Calculated properties

Task: estimate the r2SCAN with HSE06's shift result for amorphous Ge32Sb20Se28S20 (remark: a learned potential made the glass).
Answer: refractive index at 1550 nm 3.437

Q: What does r2SCAN with HSE06's shift give for amorphous Ge–Sb–Te (21 at.% Ge, 12 at.% Sb and 67 at.% Te) (remark: a learned potential made the glass)?
A: The refractive index at 1550 nm is 4.724.

Task: estimate the r2SCAN with HSE06's shift result for amorphous Ge36S64 (remark: a learned potential made the glass).
Answer: refractive index at 1550 nm 2.190

Q: What does r2SCAN with HSE06's shift give for amorphous Si–As–Te–S (30 at.% Si, 35 at.% As, 12 at.% Te and 23 at.% S) (remark: a learned potential made the glass)?
A: The refractive index at 1550 nm is 2.921.

Q: What does r2SCAN with HSE06's shift give for amorphous Ge32As17Se51 (remark: a learned potential made the glass)?
A: The refractive index at 1550 nm is 3.042.